Computed values

Q: What does MACE-MPA-0 (machine-learned potential) give for ringwoodite (Mg₂SiO₄)?
A: The conventional cell volume (56 atoms) is 546.8 Å³.

Task: estimate the MACE-MPA-0 (machine-learned potential) result for LiInO (P4/mmm).
Answer: conventional cell volume 40.77 Å³ and number of formula units Z 1

Q: What does r2SCAN meta-GGA give for PbTiB₂O₆ (R3̄)?
A: The conventional cell volume (hexagonal axes, 30 atoms) is 342.3 Å³.

Task: estimate the r2SCAN meta-GGA result for BeFeMnB (Pmc2₁).
Answer: conventional cell volume 70.24 Å³ and number of atoms in the cell 8

Task: estimate the HSE06 hybrid DFT result for NiTa₈Si₃ (P422).
Answer: conventional cell volume (12 atoms) 190.5 Å³

Q: What does r2SCAN meta-GGA give for Zn₃Pb₂STe₄ (R3m)?
A: The conventional cell volume (hexagonal axes, 30 atoms) is 976.1 Å³ and the volume per atom is 32.54 Å³.

Task: estimate the MACE-MPA-0 (machine-learned potential) result for Y₂Mg₆Ca (P6/mmm).
Answer: conventional cell volume 246.1 Å³, number of atoms in the cell 9 and volume per atom 27.34 Å³

Task: estimate the DFT (PBEsol) result for Al2SbP (R3m).
Answer: conventional cell volume (hexagonal axes, 12 atoms) 294.7 Å³ and volume per atom 24.55 Å³